Task: estimate the SevenNet-0 (machine-learned potential) result for TaWCN (space group R3m).
Answer: lowest q = 0 optical phonon frequency ν_opt (minus sign if imaginary) 78.09 cm-1

Q: What does CHGNet 0.3.0 (machine-learned potential) give for fluorite-type CoSi2 (space group Fm-3m) (+2.4% biaxial strain in the (001) plane, other dimensions held)?
A: The lowest q = 0 optical phonon frequency ν_opt (minus sign if imaginary) is -142.1 cm-1.

Q: What does r2SCAN meta-GGA give for PbMg2N2 (space group P-3m1)?
A: The lowest q = 0 optical phonon frequency ν_opt (minus sign if imaginary) is 54.36 cm-1.

Task: estimate the GGA-PBEsol result for ordered Sc₀.₅In₀.₅N (space group P4/mmm, no. 123) (under biaxial strain of -3% in the (001) plane, other dimensions fixed).
Answer: lowest q = 0 optical phonon frequency ν_opt (minus sign if imaginary) 161.0 cm-1

Task: estimate the GGA-PBEsol result for VWSi (space group F4̄3m, no. 216).
Answer: lowest q = 0 optical phonon frequency ν_opt (minus sign if imaginary) 216.7 cm-1

Q: What does PET-MAD-S 1.6 (machine-learned potential) give for a two-dimensional structure of CuTe₂Br?
A: The lowest q = 0 optical phonon frequency ν_opt (minus sign if imaginary) is 44.23 cm-1.

Q: What does PET-OMat-S (machine-learned potential) give for NaLiTa2O6 (space group Fm-3m) (at 2.5 GPa)?
A: The lowest q = 0 optical phonon frequency ν_opt (minus sign if imaginary) is -201.2 cm-1.

Task: estimate the GGA-PBEsol result for CsMgF3 (space group Pm-3m).
Answer: lowest q = 0 optical phonon frequency ν_opt (minus sign if imaginary) 150.3 cm-1, average κL at 300 K 3.635 W/m·K and direction-averaged lattice contribution to the thermal conductivity at 300 K with every element isotopically pure 3.650 W/m·K

Task: estimate the PET-OMat-S (machine-learned potential) result for TiMoCu₂ (space group Pmmm, no. 47).
Answer: lowest q = 0 optical phonon frequency ν_opt (minus sign if imaginary) 109.7 cm-1

Task: estimate the PET-OMat-S (machine-learned potential) result for TiMoN (space group P3m1, no. 156).
Answer: lowest q = 0 optical phonon frequency ν_opt (minus sign if imaginary) 169.7 cm-1

Task: estimate the r2SCAN meta-GGA result for TiWN2 (space group P-6m2).
Answer: lowest q = 0 optical phonon frequency ν_opt (minus sign if imaginary) 221.5 cm-1

Q: What does GGA-PBEsol give for Hf₂CO (space group R3m, no. 160)?
A: The lowest q = 0 optical phonon frequency ν_opt (minus sign if imaginary) is 75.06 cm-1.

Task: estimate the GGA-PBEsol result for In₃AsSb₂ (space group Imm2, no. 44) (+2.25% (001) biaxial strain).
Answer: lowest q = 0 optical phonon frequency ν_opt (minus sign if imaginary) 41.17 cm-1

Task: estimate the SevenNet-l3i5+D3(BJ) (machine-learned potential) result for MnBi2Se2Te2 (space group R-3m).
Answer: lowest q = 0 optical phonon frequency ν_opt (minus sign if imaginary) 30.97 cm-1

Task: estimate the DFT-LDA result for Janus SnSSe (space group P3m1).
Answer: lowest q = 0 optical phonon frequency ν_opt (minus sign if imaginary) 152.8 cm-1

Task: estimate the PET-OMat-S (machine-learned potential) result for HfNbN (space group P4/nmm, no. 129).
Answer: lowest q = 0 optical phonon frequency ν_opt (minus sign if imaginary) 116.8 cm-1

Q: What does GGA-PBEsol give for TiWRuAg (space group P4mm, no. 99)?
A: The lowest q = 0 optical phonon frequency ν_opt (minus sign if imaginary) is 120.0 cm-1.

Task: estimate the r2SCAN meta-GGA result for Hf3ZrN4 (space group Pm-3m).
Answer: lowest q = 0 optical phonon frequency ν_opt (minus sign if imaginary) 147.7 cm-1, dimensionless electron–phonon coupling λel-ph 0.913 and electron mean free path λ (300 K) 4.450 nm

Experiment gives AlAs (F-43m) a thermal conductivity of 84 W/(m K) (bulk, approximate value). Experiment gives AlAs (sphalerite, F-43m) a thermal conductivity of 84 W/(m K) (300 K). Experiment gives AlAs (zincblende, F-43m) a thermal conductivity of 91 W/(m K) (298 K).
Q: What does GGA-PBEsol give for WZ AlAs?
A: The lowest q = 0 optical phonon frequency ν_opt (minus sign if imaginary) is 67.02 cm-1, the average κL at 300 K is 61.17 W/m·K, the lattice thermal conductivity perpendicular to the c axis at 300 K is 60.78 W/m·K, the lattice thermal conductivity κL along c at 300 K is 61.94 W/m·K and the direction-averaged lattice contribution to the thermal conductivity at 300 K with every element isotopically pure is 61.17 W/m·K.

Task: estimate the r2SCAN meta-GGA result for TaPt₂Al (space group P4/mmm, no. 123).
Answer: lowest q = 0 optical phonon frequency ν_opt (minus sign if imaginary) 84.50 cm-1

Q: What does GGA-PBE give for ordered Cd₀.₅Zn₀.₅Te (space group P3m1, no. 156)?
A: The lowest q = 0 optical phonon frequency ν_opt (minus sign if imaginary) is 33.85 cm-1.

Task: estimate the SevenNet-0 (machine-learned potential) result for ordered ZnS₀.₅Se₀.₅ (space group P3m1, no. 156) (-0.8% (0001) biaxial strain).
Answer: lowest q = 0 optical phonon frequency ν_opt (minus sign if imaginary) 66.95 cm-1

Q: What does PET-OMAD-S (machine-learned potential) give for Al₃AsSb₂ (space group P3m1, no. 156)?
A: The lowest q = 0 optical phonon frequency ν_opt (minus sign if imaginary) is 44.66 cm-1, the average κL at 300 K is 27.03 W/m·K, the lattice thermal conductivity perpendicular to the c axis at 300 K is 28.52 W/m·K, the lattice thermal conductivity κL along c at 300 K is 24.06 W/m·K and the direction-averaged lattice contribution to the thermal conductivity at 300 K with every element isotopically pure is 27.42 W/m·K.

Q: What does GGA-PBEsol give for L11 PtCu (space group R3̄m, no. 166) (+3% (0001) biaxial strain)?
A: The lowest q = 0 optical phonon frequency ν_opt (minus sign if imaginary) is 122.6 cm-1, the ρph(300 K) in the ab plane is 3.423 μΩ-cm, the c-axis ρe-ph at 300 K is 6.338 μΩ-cm, the dimensionless electron–phonon coupling λel-ph is 0.159 and the electron mean free path λ (300 K) is 24.57 nm.